Task: estimate the B3LYP result for Cd3Hg3SSe5 (Cm, monoclinic).
Answer: calculated E_g 0.78 eV

Q: What does HSE06 hybrid DFT give for IrPTe(001) (P213, cubic) (12.0 Å film)?
A: The calculated E_g is 0.86 eV.

Task: estimate the HSE06 hybrid DFT result for Rb3Ho(AsO4)2 (P-3m1, trigonal) (remark: 4f levels left out).
Answer: calculated E_g 5.72 eV

Task: estimate the HSE06 hybrid DFT result for Ra2ScOsO6 (Fm-3m, cubic).
Answer: calculated E_g 1.77 eV

Task: estimate the HSE06 hybrid DFT result for La4N2Se2S (C2/m).
Answer: calculated E_g 1.64 eV

Q: What does HSE06 hybrid DFT give for In6GaN7 (R3, rhombohedral)?
A: The calculated E_g is 0.78 eV.

Task: estimate the r²SCAN+rVV10 result for US4Cl (P-1, triclinic).
Answer: calculated E_g 0.76 eV

Q: What does HSE06 hybrid DFT give for BaSrLaBiO6 (Pc)?
A: The calculated E_g is 3.72 eV.

Task: estimate the r²SCAN+D3(BJ) result for Bi4SOSe2Cl4 (Cm).
Answer: calculated E_g 1.74 eV

Task: estimate the SCAN result for TiN (P63/mmc, hexagonal) (started as wurtzite).
Answer: calculated E_g 0.00 eV
As measured, TiN (phase not stated) has a band gap of 0 eV (metallic, no gap).

Task: estimate the TPSS result for NiCo3Si8 (Cmmm, orthorhombic) (-0.8% biaxial strain in the (001) plane).
Answer: calculated E_g 0.00 eV

Q: What does r²SCAN+U give for LiFe2O2(BO3) (Pbam, orthorhombic)?
A: The calculated E_g is 1.37 eV.

Q: What does HSE06 hybrid DFT give for C7H12N6 (P-1, triclinic)?
A: The calculated E_g is 3.51 eV.

Q: What does N12 give for InN (F-43m, cubic)?
A: The calculated E_g is 0.00 eV.
In experiments on InN (F-43m), the band gap is 0.61 eV (zincblende, direct).

Q: What does DFT (PBEsol) give for Ga5N4Sb (I-4m2)?
A: The calculated E_g is 0.00 eV.

Task: estimate the B1WC result for ordered Ga0.8Al0.2P0.8Sb0.2 (Imm2, orthorhombic) (-2% biaxial strain in the (001) plane).
Answer: calculated E_g 1.22 eV